Computed values

1. Li3Ce3HfS8 (R-3m): r²SCAN m_e* 0.75 m0
2. AgBi2NbO6 (P2_1/c, no. 14): r²SCAN m_e* 0.53 m0
3. NaRbO2 (Imm2, no. 44): GGA-PBEsol m_e* 0.69 m0
4. Tl2In2TeSe3 (Fmm2, no. 42): r²SCAN+rVV10 m_e* 0.47 m0